| formula | space group | system | functional | result |
|---|---|---|---|---|
| U₂RuGa₈ | P4/mmm, No. 123 | - | DFT-r2SCAN | formation energy per atom -0.43 eV per atom |
| Ni₅O₈ (110) surface | C2/m, No. 12 | O termination above O and Ni, from the bulk band edges | r2SCAN+U | CBM depth below vacuum 5.41 eV |
| SiAsS | P-1, No. 2 | - | r2SCAN+rVV10 | Vzz(Si) 1.92 ×10²¹ V/m²; η of the EFG at Si 0.58; Vzz(As) -15.6 ×10²¹ V/m²; η of the EFG at As 0.90; As NQCC (absolute value) 117 MHz; highest NQR transition frequency for As 66.1 MHz |
| WTi₃C₄ (100) surface | I4/mmm, No. 139 | 4.3 Å slab | HSE12s | theoretical band gap 0.00 eV |